First-principles data

Within r2SCAN+U, MnAg7F12 in P-1 is found to have a volume of 13.7 Å³/atom.
Within r2SCAN meta-GGA, AgInGeS4 in I-4 is found to have an elastic constant C16 of 1.6 GPa.
BiRuV in F-43m was studied in DFT (PBEsol), where its E_f equals 0.18 eV per atom.
Within r2SCAN meta-GGA, Ru6Ta5Zr in P2/m is found to have a calculated energy band gap of 0.00 eV.
Within r2SCAN meta-GGA, GaNi6Nb in P-6m2 is found to have a free-carrier plasma energy without interband screening of 2.19 eV, a smallest principal Drude plasma energy ħω_p of 1.79 eV, a ħω of the lowest plasmon of 16.23 eV, a −ε1/ε2 at 633 nm of 0.08, a solar absorptivity of the opaque material of 37 % and a VLT (10 nm film) of 13 %.
Within r2SCAN meta-GGA, CoMoHf2 in Fm-3m is found to have an unsigned on-site spin magnetic moment (Co, w/ SOC) of 1.08 μ_B.
Ba2ZnSc(BO3)3 in P-1 was studied in r2SCAN shifted to the HSE06 gap, where its photon energy hν at the 1 per micron onset of direct absorption equals 6.29 eV, its calculated absorption onset relative to the band gap equals 0.29 eV, its photon energy hν at the 10 per micron onset of direct absorption equals 6.56 eV, its α at 589 nm (direct transitions only) equals 0.00 per μm and its η_max of an ideal 0.5 μm thick solar cell (direct transitions only) equals 0.0 %.
Within r2SCAN meta-GGA, AuPd8Fe2 in Immm is found to have an E_f of -0.08 eV per atom.
Within r2SCAN and r2SCAN+rVV10, CuCdAlTe3 in Cm is found to have a maximum Pockels coefficient r_max of 5.03 pm/V, a largest product of the cubed refractive index and the Pockels coefficient of 125 pm/V and a largest electro-optic n³r normalised to the permittivity along the field of 11.9 pm/V.
Within r2SCAN meta-GGA, Sc5InGa2 in I4/mcm is found to have a paramagnetic Curie temperature θp of 61 K.
Within r2SCAN meta-GGA, niobium(IV) oxide (NbO2) in C2/m is found to have a real part ε1 of the complex permittivity for 633 nm light of 6.7 and an imaginary part of the dielectric function at 633 nm of 5.6.
AlCuDy in P-62m was studied in r2SCAN meta-GGA, where its worst-axis ρ0λ equals 17.8 ×10⁻¹⁶ Ω m².
A N-for-Ge substitution (N_Ge) in Y4GeTe4 in C2/m was studied in HSE06 hybrid DFT, where its (+1/0) defect level above the top of the valence band equals 0.17 eV and its (+1/0) defect level below the bottom of the conduction band equals 0.00 eV.
CaK2I4 in Pbam was studied in r2SCAN+rVV10, where its E_hull equals 6 meV per atom, its E_coh equals 3.17 eV per atom, its theoretical density equals 3.55 g/cc and its formation enthalpy with spin-orbit coupling equals -1.746 eV per atom.
Within r2SCAN meta-GGA, a chemically disordered alloy of Sc0.7Y1.3Si2O7 in C2/m (remark: The cell didn't keep the structure that is given, since the atoms of one kind of site moved 0.11 Å together, so its values are those of a distorted form) is found to have an E_mix of 5.7 meV per atom, an interaction parameter of mixing Ω_mix of 0.138 eV per shared site, a theoretical density of 3.83 g/cc and a volume expansion relative to Vegard's rule of -0.4 %.
Within r2SCAN with HSE06 band edges, N on O's site in RbBiCr4O14 in P21/c (site 4e at 0.31 0.1 0.8) (remark: further charges may be stable) is found to have a zero-phonon transition energy for electron capture by the q = 0 defect of 1.77 eV and a classical electron capture barrier for charge state 0 of 0.01 eV.
Within r2SCAN meta-GGA, ZnCuPd6 in P4/mmm is found to have a bulk modulus B0 of 175 GPa.
Within HSE06 hybrid DFT, RhLiKCl6 in P312 is found to have a calculated energy band gap of 1.27 eV.
BaYZrPdAu in Pmmn was studied in r2SCAN meta-GGA, where its E_f equals -0.64 eV per atom.
PuAgKCl5 in C2/c was studied in r2SCAN+U, where its local magnetic moment on Pu equals 4.72 μ_B.
Within r2SCAN+rVV10, ErTb3K4S8 in R-3m is found to have an E_hull of 1 meV per atom and a theoretical density of 4.31 g/cc.
Within r2SCAN meta-GGA, LaMg2GeSi in I4mm is found to have a rigidity modulus of 43.5 GPa, an E-modulus of 107 GPa, a lateral contraction ratio ν of 0.23, a theoretical density of 4.35 g/cc, a K of 66.6 GPa and an A^U of 0.10.
InIrSr4 in C2/c was studied in r2SCAN meta-GGA, where its median-to-maximum ratio of the plasma frequencies along the three principal axes equals 0.71, its solar absorptance αs (flat surface) equals 45 %, its luminous transmittance in daylight (10 nm film) equals 43 %, its −ε1/ε2 at 633 nm equals 0.46, its R(633 nm) equals 56 % and its difference in %R between polarizations (λ = 633 nm) equals 10 points.
Within r2SCAN+rVV10, AcAgCs2I6 in P-3m1 is found to have an E_hull of 53 meV per atom, an E_coh of 3.21 eV per atom, a theoretical density of 4.99 g/cc and a formation enthalpy with spin-orbit coupling of -1.471 eV per atom.